Simulation summary

C₁₇H₁₁ClO₂ (space group P2₁, monoclinic); r²SCAN+rVV10; C44 5.7 GPa; C55 3.8 GPa; C66 4.2 GPa; C15 -1.6 GPa; C25 0.4 GPa; C35 4.7 GPa
Ba₄MnSb₄ (space group P4₂/nmc, tetragonal); r²SCAN+rVV10; magnetisation μ0M 0.099 T; spin polarization at the Fermi level 91 %
Ba2InAsS5 (space group Cmc21); r²SCAN + SOC; S_undoped(900 K) -168 uV/K
Ba₂Au₄In₃Bi (space group P-4m2, tetragonal); r2SCAN; EFG Vzz (Ba) -1.58 ×10²¹ V/m²; ηQ(Ba) 0.32; magnitude of CQ(Ba) 9.04 MHz; frequency of the uppermost Ba NQR line 4.60 MHz; EFG Vzz (Bi) -39.5 ×10²¹ V/m²; ηQ(Bi) 0.00